Simulation summary

crystal; symmetry; method; result
Cu2MoBr6; R-3; r2SCAN+rVV10; "conventional cell volume (hexagonal axes) 687.8 Å³; number of formula units Z 3"
NbBr4; C2/m; r2SCAN+D3(BJ)-ATM; "conventional cell volume 586.5 Å³; number of atoms in the cell 20; volume per atom 29.33 Å³"
TaVO5; Pmn21; PET-OMAD-S (machine-learned potential); "conventional cell volume 180.3 Å³; number of formula units Z 2; volume per atom 12.88 Å³"
LaCrO3; R-3c; r2SCAN+U; "conventional cell volume (hexagonal axes, Z = 6) 352.8 Å³; volume per atom 11.76 Å³"
Ni2In3Au5Ag2; Imm2; DFT (PBEsol); "conventional cell volume (24 atoms) 401.7 Å³; volume per atom 16.74 Å³"
cubic perovskite CaHfO3; -; DFT (PBE); conventional cell volume (5 atoms) 67.85 Å³
Li2BeGeSe4; I-4; r2SCAN meta-GGA; conventional cell volume (16 atoms) 346.4 Å³
Al2RuCu; Fm-3m; r2SCAN meta-GGA; "conventional cell volume 209.0 Å³; number of atoms in the cell 16; volume per atom 13.07 Å³"
Ti5V2O13; P-1; r2SCAN+U; "conventional cell volume (40 atoms) 419.2 Å³; volume per atom 10.48 Å³"
tetragonal YPO4; -; SCAN; conventional cell volume (24 atoms) 285.6 Å³
Bi2ZnNiO6; P21/c; r2SCAN+U; conventional cell volume (Z = 2) 237.8 Å³
Sc4N3; I4/mmm; r2SCAN+SOC; "conventional cell volume 183.7 Å³; number of formula units Z 2"
La2Ir2Cu; Immm; r2SCAN meta-GGA; "conventional cell volume 213.9 Å³; number of atoms in the cell 10; volume per atom 21.39 Å³"
Bi2SeS2; Pnma; r2SCAN+rVV10; "conventional cell volume 522.0 Å³; number of atoms in the cell 20"
Mo2Ir; I4/mmm; DFT-LDA; "conventional cell volume 88.65 Å³; number of formula units Z 2"
TiCu4Al; Cmmm; r2SCAN meta-GGA; "conventional cell volume 151.8 Å³; number of atoms in the cell 12"
AlGa4NP4; R3m; HSE06 hybrid DFT; "conventional cell volume (hexagonal axes) 549.6 Å³; number of atoms in the cell 30"
MgCd4SeTe4; Cm; r2SCAN meta-GGA; "conventional cell volume (20 atoms) 671.5 Å³; volume per atom 33.57 Å³"
Cd4SiGe3N8; P-4; HSE06 hybrid DFT; "conventional cell volume 203.2 Å³; number of formula units Z 1"
GeSc2Se2Te2; Imm2; CHGNet 0.3.0 (machine-learned potential); "conventional cell volume 375.9 Å³; number of formula units Z 2; volume per atom 26.85 Å³"
ZnScInSSe3; P1; HSE06 hybrid DFT; "conventional cell volume (Z = 1) 191.6 Å³; volume per atom 27.37 Å³"
Ta3WVC5; Imm2; PET-MAD-S 1.6 (machine-learned potential); "conventional cell volume (Z = 2) 211.4 Å³; volume per atom 10.57 Å³"
PbMgZn2Te4; P3m1; PET-MAD-S 1.6 (machine-learned potential); conventional cell volume (Z = 1) 270.0 Å³
NbTe4; P4/ncc; r2SCAN+rVV10; conventional cell volume (Z = 12) 1780 Å³